Calculated properties

When MgRuIn [Amm2] (-2.4% biaxial strain in the (001) plane) is calculated with PET-MAD-S 1.6 (machine-learned potential), the ΔE vs. the undeformed cell is 14.05 meV atom⁻¹ and the ⟨σ$_∥$⟩ (tension positive) is -5.716 GPa.

When Al3Mo2Cu [P4/mmm] (+2% biaxial strain in the (001) plane, other dimensions held) is calculated with PET-OMAD-S (machine-learned potential), the ΔE vs. the undeformed cell is 11.02 meV atom⁻¹ and the ⟨σ$_∥$⟩ (tension positive) is 5.819 GPa.

We ran PBEsol on Al$_7$PSb$_6$ [I$\bar{4}$m2, No. 119] (uniaxial [100] strain of +1.5%) and found that its ΔE vs. the undeformed cell is 1.519 meV atom⁻¹ and its uniaxial stress (tension positive) is 1.176 GPa.

When PdSeO3 [P21/m] (-2.4% biaxial strain in the (001) plane, other dimensions held) is calculated with LDA, the ΔE vs. the undeformed cell is 5.198 meV atom⁻¹ and the ⟨σ$_∥$⟩ (tension positive) is -2.197 GPa.

When ordered InZrSe$_{1.5}$S$_{1.5}$ [Pm, No. 6] (+2% (001) biaxial strain) is calculated with PBEsol (remark: doubtful), the ΔE vs. the undeformed cell is 3.068 meV atom⁻¹.

When ordered In$_{0.5}$Ga$_{0.25}$Al$_{0.25}$N [P$\bar{4}$2m, No. 111] (-3% (001) biaxial strain, out-of-plane dimension fixed) is calculated with GFN1-xTB (tight binding), the ΔE vs. the undeformed cell is 17.39 meV atom⁻¹ and the ⟨σ$_∥$⟩ (tension positive) is -6.782 GPa.

We ran rVV10 on hexagonal La$_2$O$_3$ (+1.6% (10$\bar{1}$0) biaxial strain) and found that its ΔE vs. the undeformed cell is 2.946 meV atom⁻¹ and its ⟨σ$_∥$⟩ (tension positive) is 1.752 GPa.

We ran r2SCAN+D3(BJ) on ordered Rb$_{0.5}$K$_{0.5}$LiSe [P4mm, No. 99] (+3% (110) biaxial strain) and found that its ΔE vs. the undeformed cell is 7.878 meV atom⁻¹ and its ⟨σ$_∥$⟩ (tension positive) is 1.576 GPa.

We ran r2SCAN on ZnSnGePAs [P1, No. 1] (+2% (001) biaxial strain, out-of-plane dimension fixed) and found that its ΔE vs. the undeformed cell is 8.000 meV atom⁻¹ and its ⟨σ$_∥$⟩ (tension positive) is 2.787 GPa.

We ran EAM (force field) on MgZrCo$_2$ [Fm$\bar{3}$m, No. 225] (+3% (110) biaxial strain) and found that its ΔE vs. the undeformed cell is 17.46 meV atom⁻¹ and its ⟨σ$_∥$⟩ (tension positive) is 5.382 GPa.

We ran PBEsol on CdZrN$_2$ [I4$_1$/amd, No. 141] (uniaxial [001] strain of +1.5%) and found that its ΔE vs. the undeformed cell is 0.800 meV atom⁻¹ and its uniaxial stress (tension positive) is 1.589 GPa.

We ran SevenNet-0 (machine-learned potential) on Zr$_3$Pd$_2$NiAl$_3$ [P$\bar{6}$2m, No. 189] (uniaxial [11$\bar{2}$0] strain of +1%) (remark: doubtful: it relaxed to a cell whose proportions differ from the given one's by over 8%) and found that its ΔE vs. the undeformed cell is 0.120 meV atom⁻¹ and its uniaxial stress (tension positive) is 0.228 GPa.

We ran r2SCAN on Ag$_3$Tl$_2$BiO$_6$ [C2/m, No. 12] (+0.8% (100) biaxial strain) and found that its ΔE vs. the undeformed cell is 0.646 meV atom⁻¹ and its ⟨σ$_∥$⟩ (tension positive) is 0.768 GPa.

We ran PBEsol on Al$_2$TeSe$_4$ [I4/m, No. 87] (-1% (001) biaxial strain) and found that its ΔE vs. the undeformed cell is 0.859 meV atom⁻¹ and its ⟨σ$_∥$⟩ (tension positive) is -0.491 GPa.

We ran PET-OMAD-S (machine-learned potential) on Ta$_3$Nb$_4$ [I4/mmm, No. 139] (-2.4% (001) biaxial strain, out-of-plane dimension fixed) and found that its ΔE vs. the undeformed cell is 21.85 meV atom⁻¹ and its ⟨σ$_∥$⟩ (tension positive) is -8.778 GPa.

When cubic diamond (C) (uniaxial [111] strain of +1.2%) is calculated with r2SCAN, the ΔE vs. the undeformed cell is 2.917 meV atom⁻¹ and the uniaxial stress (tension positive) is 14.12 GPa.

When Ag$_2$CuSiTe$_4$ [I$\bar{4}$2m, No. 121] (uniaxial [001] strain of +2%) is calculated with PET-OMAD-S (machine-learned potential), the ΔE vs. the undeformed cell is 1.155 meV atom⁻¹ and the uniaxial stress (tension positive) is 0.670 GPa.

We ran PBEsol on Rb2HgF6 [Fm-3m] (+1.6% uniaxial strain along [001], other dimensions held) and found that its ΔE vs. the undeformed cell is 0.174 meV atom⁻¹ and its uniaxial stress (tension positive) is 0.154 GPa.

When RbAuF$_6$ [R$\bar{3}$, No. 148] (+1% (0001) biaxial strain, out-of-plane dimension fixed) is calculated with SevenNet-0 (machine-learned potential), the ΔE vs. the undeformed cell is 0.323 meV atom⁻¹ and the ⟨σ$_∥$⟩ (tension positive) is 0.274 GPa.

We ran MACE-MPA-0 (machine-learned potential) on ErCoC [P42/mmc] (-0.8% uniaxial strain along [100]) and found that its ΔE vs. the undeformed cell is 0.987 meV atom⁻¹ and its uniaxial stress (tension positive) is -2.738 GPa.

When TeO3 [R-3c] (+1.5% uniaxial strain along [0001]) is calculated with PBEsol, the ΔE vs. the undeformed cell is 1.482 meV atom⁻¹ and the uniaxial stress (tension positive) is 2.832 GPa.

We ran r2SCAN on ScBiS$_3$ [R3c, No. 161] (uniaxial [1$\bar{1}$00] strain of -0.8%) and found that its ΔE vs. the undeformed cell is 0.318 meV atom⁻¹ and its uniaxial stress (tension positive) is -0.535 GPa.

When Hg3ZnS2Te2 [P3m1] (+1.2% biaxial strain in the (0001) plane) is calculated with r2SCAN, the ΔE vs. the undeformed cell is 2.097 meV atom⁻¹ and the ⟨σ$_∥$⟩ (tension positive) is 0.980 GPa.

We ran MACE-MPA-0 (machine-learned potential) on ordered Mg$_{0.6}$Zn$_{0.4}$Se [I$\bar{4}$m2, No. 119] (uniaxial [110] strain of +3%) and found that its ΔE vs. the undeformed cell is 2.504 meV atom⁻¹ and its uniaxial stress (tension positive) is 1.097 GPa.